DFT results

## Co4 S3 Sb4 Se1 [R3]
DFT-PBEsol results
volume of the unit cell (hexagonal axes): 585.7 Å³
number of atoms in the cell: 36

## B1 Cu2 In1 Se4 [I4̄]
PET-OMAD-S (machine-learned potential) results
volume of the unit cell: 322.5 Å³
number of atoms in the cell: 16

## Si8 Ta1 W3 [Pmmm]
DFT-PBEsol results
volume of the unit cell: 164.1 Å³
number of formula units Z: 1

## vanadyl dichloride [C2/c]
r²SCAN+U+rVV10 results
volume of the unit cell: 298.2 Å³
number of formula units Z: 4
volume per atom: 18.64 Å³

## Hg1 Se1 Te2 Zn2 [Cm]
DFT-r2SCAN results
volume of the unit cell: 342.9 Å³
number of formula units Z: 2

## Cr4Co3IrC2 [Cm]
DFT-PBEsol results
volume of the unit cell: 203.0 Å³
number of formula units Z: 2
volume per atom: 10.15 Å³

## C2 Si1 W1 [P3m1]
rev-vdW-DF2 results
volume of the unit cell (8 atoms): 93.01 Å³

## NaB2F7 [Cm]
DFT-r2SCAN results
volume of the unit cell: 287.2 Å³
number of formula units Z: 2
volume per atom: 14.36 Å³